First-principles data

* titanium aluminium carbide 312 MAX phase: r²SCAN + spin-orbit coupling (remark: The undoped crystal's own electrons and holes change the coefficient by 10 μV/K or more up to 10²¹ per cm³ at 300 K, up to 10²¹ at 600 K and up to 10²¹ at 900 K, and the second set's often at heavier doping and lower temperature too. Those values hang on the overlap, and on giving electrons and holes the same relaxation time. r2SCAN can close a real gap. HSE06 gives these bands no gap) intrinsic carrier concentration n_i at T = 300 K 7.9e+21 cm⁻³, intrinsic carrier concentration n_i at T = 600 K 7.9e+21 cm⁻³, intrinsic carrier concentration n_i at T = 900 K 8e+21 cm⁻³
* BiInTe3 (P21/m): HSE06 + spin-orbit coupling intrinsic carrier concentration n_i at T = 300 K 1.5e+17 cm⁻³, intrinsic carrier concentration n_i at T = 600 K 5.2e+18 cm⁻³, intrinsic carrier concentration n_i at T = 900 K 2.1e+19 cm⁻³
* osmium digermanide (OsGe₂) (C2/m, monoclinic): HSE06 + spin-orbit coupling intrinsic carrier concentration n_i at T = 300 K 5.1e+17 cm⁻³, intrinsic carrier concentration n_i at T = 600 K 1.2e+19 cm⁻³, intrinsic carrier concentration n_i at T = 900 K 4.7e+19 cm⁻³
* AlInCu₂Se₂S₂ (P1, triclinic): r²SCAN + spin-orbit coupling (remark: The undoped crystal's own electrons and holes change the coefficient by 10 μV/K or more up to 10¹⁸ per cm³ at 900 K, and the second set's often at heavier doping and lower temperature too. Those values hang on the gap, and on giving electrons and holes the same relaxation time. r2SCAN usually makes a gap too narrow. HSE06 gives these bands a gap of 1.71 eV) intrinsic carrier concentration n_i at T = 600 K 4.8e+15 cm⁻³, intrinsic carrier concentration n_i at T = 900 K 2.1e+17 cm⁻³
* SrIr2B2 (Fddd): r²SCAN + spin-orbit coupling (remark: The undoped crystal's own electrons and holes change the coefficient by 10 μV/K or more up to 10²¹ per cm³ at 300 K, up to 10²¹ at 600 K and up to 10²¹ at 900 K, and the second set's often at heavier doping and lower temperature too. Those values hang on the overlap, and on giving electrons and holes the same relaxation time. r2SCAN can close a real gap. HSE06 gives these bands no gap) intrinsic carrier concentration n_i at T = 300 K 8.9e+20 cm⁻³, intrinsic carrier concentration n_i at T = 600 K 9.4e+20 cm⁻³, intrinsic carrier concentration n_i at T = 900 K 1e+21 cm⁻³
* NdCdGa (P-62m): DFT-HSE06 intrinsic carrier concentration n_i at T = 300 K 2.7e+20 cm⁻³, intrinsic carrier concentration n_i at T = 600 K 3.1e+20 cm⁻³, intrinsic carrier concentration n_i at T = 900 K 3.9e+20 cm⁻³
* alpha-NaFeO2-type BiKSe₂: r²SCAN + spin-orbit coupling (remark: The undoped crystal's own electrons and holes change the coefficient by 10 μV/K or more up to 10¹⁹ per cm³ at 900 K, and the second set's often at heavier doping and lower temperature too. Those values, of which some even have their sign reversed, hang on the gap, and on giving electrons and holes the same relaxation time. r2SCAN usually makes a gap too narrow. HSE06 gives these bands a gap of 1.17 eV) intrinsic carrier concentration n_i at T = 600 K 1.7e+16 cm⁻³, intrinsic carrier concentration n_i at T = 900 K 6.8e+17 cm⁻³
* AuGeAs (C2, monoclinic): HSE06 + spin-orbit coupling intrinsic carrier concentration n_i at T = 300 K 9.3e+14 cm⁻³, intrinsic carrier concentration n_i at T = 600 K 3.4e+17 cm⁻³, intrinsic carrier concentration n_i at T = 900 K 3.9e+18 cm⁻³